Calculated properties

Zr2MnFe (P4/mmm) by DFT (r2SCAN) => V_zz(Zr) -2.73 ×10²¹ V/m², (V_xx − V_yy)/V_zz at the Zr site 0.25, modulus of the zirconium nuclear quadrupole coupling e²Qq/h 11.6 MHz, Zr NQR frequency ν_NQR (highest line) 3.45 MHz, V_zz(Mn) -0.09 ×10²¹ V/m², (V_xx − V_yy)/V_zz at the Mn site 0.00
AgFr3F6 (C2/m, no. 12) by DFT (r2SCAN) => V_zz(Ag) -0.19 ×10²¹ V/m², (V_xx − V_yy)/V_zz at the Ag site 0.85
ZnPt3Ca2Si4 (P-4m2, no. 115) by DFT (r2SCAN) => V_zz(Ca) 1.30 ×10²¹ V/m², (V_xx − V_yy)/V_zz at the Ca site 0.44, modulus of the calcium nuclear quadrupole coupling e²Qq/h 1.29 MHz, Ca NQR frequency ν_NQR (highest line) 0.270 MHz, V_zz(Zn) -1.51 ×10²¹ V/m², (V_xx − V_yy)/V_zz at the Zn site 0.00
AuCuY2O4 (P-6m2, no. 187) by DFT (r2SCAN) => V_zz(Y) 12.5 ×10²¹ V/m², (V_xx − V_yy)/V_zz at the Y site 0.00, V_zz(Cu) -9.07 ×10²¹ V/m², (V_xx − V_yy)/V_zz at the Cu site 0.00, modulus of the copper nuclear quadrupole coupling e²Qq/h 48.2 MHz, Cu NQR frequency ν_NQR (highest line) 24.1 MHz
In2MgCa (Pnma, no. 62) by DFT (r2SCAN) => V_zz(Ca) 0.77 ×10²¹ V/m², (V_xx − V_yy)/V_zz at the Ca site 0.64, modulus of the calcium nuclear quadrupole coupling e²Qq/h 0.758 MHz, Ca NQR frequency ν_NQR (highest line) 0.155 MHz, V_zz(Mg) 0.53 ×10²¹ V/m², (V_xx − V_yy)/V_zz at the Mg site 0.13
Ba4P2Se (I41/amd) by r2SCAN+rVV10 => V_zz(Ba) 1.85 ×10²¹ V/m², (V_xx − V_yy)/V_zz at the Ba site 0.92, modulus of the barium nuclear quadrupole coupling e²Qq/h 10.6 MHz, Ba NQR frequency ν_NQR (highest line) 5.98 MHz, V_zz(P) 1.86 ×10²¹ V/m², (V_xx − V_yy)/V_zz at the P site 0.73
SrAg2Cs3Br9 (P-3m1, no. 164) by r2SCAN+rVV10 => V_zz(Ag) -0.55 ×10²¹ V/m², (V_xx − V_yy)/V_zz at the Ag site 0.00, V_zz(Sr) -1.87 ×10²¹ V/m², (V_xx − V_yy)/V_zz at the Sr site 0.00, modulus of the strontium nuclear quadrupole coupling e²Qq/h 13.8 MHz, Sr NQR frequency ν_NQR (highest line) 2.29 MHz
Pt7Ni2 (P-31m, no. 162) by DFT (r2SCAN) => V_zz(Ni) -1.09 ×10²¹ V/m², (V_xx − V_yy)/V_zz at the Ni site 0.00, modulus of the nickel nuclear quadrupole coupling e²Qq/h 4.28 MHz, Ni NQR frequency ν_NQR (highest line) 2.14 MHz